Q: What does r2SCAN+rVV10 give for amorphous Sn58Ge28In14 oxide (remark: a learned potential made the glass)?
A: The specific heat capacity in the harmonic approximation at 500 K is 0.474 J/g·K and the specific heat capacity in the harmonic approximation at 600 K is 0.491 J/g·K.

Q: What does r2SCAN+rVV10 give for melt-quenched amorphous Ge₆Te₅₉Se₃₅ (at.%) (remark: a learned potential made the glass)?
A: The specific heat capacity in the harmonic approximation at 500 K is 0.230 J/g·K and the specific heat capacity in the harmonic approximation at 600 K is 0.231 J/g·K.

Q: What does DFT-r2SCAN give for a-Zr₅₄W₂₈Al₁₈ (at.%) (remark: a learned potential made the glass)?
A: The specific heat capacity in the harmonic approximation at 100 K is 0.156 J/g·K, the specific heat capacity in the harmonic approximation at 150 K is 0.192 J/g·K, the specific heat capacity in the harmonic approximation at 200 K is 0.208 J/g·K, the specific heat capacity in the harmonic approximation at 250 K is 0.218 J/g·K, the specific heat capacity in the harmonic approximation at 300 K is 0.223 J/g·K and the specific heat capacity in the harmonic approximation at 400 K is 0.228 J/g·K.

Task: estimate the DFT-r2SCAN result for amorphous Co74Zr14Fe12 (remark: a learned potential made the glass; some cells are partly ordered).
Answer: specific heat capacity in the harmonic approximation at 500 K 0.385 J/g·K and specific heat capacity in the harmonic approximation at 600 K 0.388 J/g·K

Q: What does r2SCAN+rVV10 give for melt-quenched amorphous (HfO₂)₀.₅₉₁(ZrO₂)₀.₂₇₃(Ta₂O₅)₀.₀₈₅(Al₂O₃)₀.₀₅₁ (remark: a learned potential made the glass)?
A: The specific heat capacity in the harmonic approximation at 500 K is 0.380 J/g·K and the specific heat capacity in the harmonic approximation at 600 K is 0.393 J/g·K.

Q: What does r2SCAN+rVV10 give for melt-quenched amorphous Ga₂₇Si₁₉Sb₈Te₄₆ (at.%) (remark: a learned potential made the glass)?
A: The specific heat capacity in the harmonic approximation at 100 K is 0.185 J/g·K, the specific heat capacity in the harmonic approximation at 150 K is 0.219 J/g·K, the specific heat capacity in the harmonic approximation at 200 K is 0.237 J/g·K, the specific heat capacity in the harmonic approximation at 250 K is 0.247 J/g·K, the specific heat capacity in the harmonic approximation at 300 K is 0.253 J/g·K and the specific heat capacity in the harmonic approximation at 400 K is 0.260 J/g·K.

Q: What does r2SCAN+rVV10 give for melt-quenched amorphous Hf₀.₇₄Al₀.₂₆O₁.₀₅₅N₀.₅₄₃ (remark: a learned potential made the glass)?
A: The specific heat capacity in the harmonic approximation at 100 K is 0.118 J/g·K, the specific heat capacity in the harmonic approximation at 150 K is 0.175 J/g·K, the specific heat capacity in the harmonic approximation at 200 K is 0.223 J/g·K, the specific heat capacity in the harmonic approximation at 250 K is 0.261 J/g·K, the specific heat capacity in the harmonic approximation at 300 K is 0.289 J/g·K and the specific heat capacity in the harmonic approximation at 400 K is 0.326 J/g·K.

Q: What does DFT-r2SCAN give for a-Ti₅₄Ni₄₆ (at.%) (remark: a learned potential made the glass; some cells are partly ordered)?
A: The specific heat capacity in the harmonic approximation at 100 K is 0.271 J/g·K, the specific heat capacity in the harmonic approximation at 150 K is 0.359 J/g·K, the specific heat capacity in the harmonic approximation at 200 K is 0.402 J/g·K, the specific heat capacity in the harmonic approximation at 250 K is 0.425 J/g·K, the specific heat capacity in the harmonic approximation at 300 K is 0.438 J/g·K and the specific heat capacity in the harmonic approximation at 400 K is 0.452 J/g·K.

Q: What does r2SCAN+rVV10 give for melt-quenched amorphous (Al₂O₃)₀.₅₁₅(MgO)₀.₄₈₅ (remark: a learned potential made the glass)?
A: The specific heat capacity in the harmonic approximation at 100 K is 0.243 J/g·K, the specific heat capacity in the harmonic approximation at 150 K is 0.428 J/g·K, the specific heat capacity in the harmonic approximation at 200 K is 0.588 J/g·K, the specific heat capacity in the harmonic approximation at 250 K is 0.718 J/g·K, the specific heat capacity in the harmonic approximation at 300 K is 0.818 J/g·K and the specific heat capacity in the harmonic approximation at 400 K is 0.955 J/g·K.

Task: estimate the r2SCAN+rVV10 result for melt-quenched amorphous In₁₉Ge₁₃Se₆₈ (at.%) (remark: a learned potential made the glass).
Answer: specific heat capacity in the harmonic approximation at 100 K 0.208 J/g·K, specific heat capacity in the harmonic approximation at 150 K 0.246 J/g·K, specific heat capacity in the harmonic approximation at 200 K 0.264 J/g·K, specific heat capacity in the harmonic approximation at 250 K 0.274 J/g·K, specific heat capacity in the harmonic approximation at 300 K 0.280 J/g·K and specific heat capacity in the harmonic approximation at 400 K 0.286 J/g·K

Task: estimate the r2SCAN+rVV10 result for melt-quenched amorphous (TiO₂)₀.₈(PbO)₀.₂ (remark: a learned potential made the glass).
Answer: specific heat capacity in the harmonic approximation at 500 K 0.573 J/g·K and specific heat capacity in the harmonic approximation at 600 K 0.592 J/g·K

Task: estimate the r2SCAN+rVV10 result for melt-quenched amorphous Si₀.₅₅B₀.₂₃Al₀.₂₂O₀.₇₁N₀.₇₁ (remark: a learned potential made the glass).
Answer: specific heat capacity in the harmonic approximation at 500 K 1.02 J/g·K and specific heat capacity in the harmonic approximation at 600 K 1.10 J/g·K